According to r²SCAN, PdPtAg2 (R3m) has a field gradient Vzz (Pd) of -1.29 ×10²¹ V/m², a field gradient's asymmetry (Pd) of 0.00, a quadrupole coupling size (Pd) of 20.5 MHz and a highest NQR line (Pd) of 6.16 MHz.
According to r²SCAN, LaIrIn3 (Pnma) has a field gradient Vzz (La) of 11.1 ×10²¹ V/m², a field gradient's asymmetry (La) of 0.72, a quadrupole coupling size (La) of 55.2 MHz and a highest NQR line (La) of 11.2 MHz.
According to r2SCAN+rVV10, RbIn2AcI6 (R3) has a field gradient Vzz (Rb) of 2.09 ×10²¹ V/m², a field gradient's asymmetry (Rb) of 0.00, a quadrupole coupling size (Rb) of 6.75 MHz, a highest NQR line (Rb) of 3.38 MHz, a field gradient Vzz (Ac) of -0.31 ×10²¹ V/m² and a field gradient's asymmetry (Ac) of 0.00.
At the r²SCAN level, TaAuZn2 (P4mm) shows a field gradient Vzz (Ta) of 15.4 ×10²¹ V/m², a field gradient's asymmetry (Ta) of 0.00, a quadrupole coupling size (Ta) of 1183 MHz and a highest NQR line (Ta) of 253 MHz.
According to r2SCAN+rVV10, LiCd2InSe4 (Cm) has a field gradient Vzz (Li) of 0.069 ×10²¹ V/m², a field gradient's asymmetry (Li) of 0.12, a quadrupole coupling size (Li) of 0.067 MHz, a highest NQR line (Li) of 0.034 MHz, a field gradient Vzz (In) of -7.39 ×10²¹ V/m² and a field gradient's asymmetry (In) of 0.09.
At the r2SCAN+rVV10 level, Tl5SbS4Cl2 (Amm2) shows a field gradient Vzz (Sb) of -2.51 ×10²¹ V/m², a field gradient's asymmetry (Sb) of 0.36, a quadrupole coupling size (Sb) of 32.9 MHz, a highest NQR line (Sb) of 9.63 MHz, a field gradient Vzz (Cl) of -3.23 ×10²¹ V/m² and a field gradient's asymmetry (Cl) of 0.19.
According to r²SCAN, LaPtZn (P-62m) has a field gradient Vzz (La) of 5.26 ×10²¹ V/m², a field gradient's asymmetry (La) of 0.61, a quadrupole coupling size (La) of 26.2 MHz, a highest NQR line (La) of 5.40 MHz, a field gradient Vzz (Zn) of 3.41 ×10²¹ V/m² and a field gradient's asymmetry (Zn) of 0.00.
According to r²SCAN, Y2PdZn4Ga3 (P-4m2) has a field gradient Vzz (Y) of 3.44 ×10²¹ V/m², a field gradient's asymmetry (Y) of 0.69, a field gradient Vzz (Pd) of -3.21 ×10²¹ V/m², a field gradient's asymmetry (Pd) of 0.00, a quadrupole coupling size (Pd) of 51.2 MHz and a highest NQR line (Pd) of 15.4 MHz.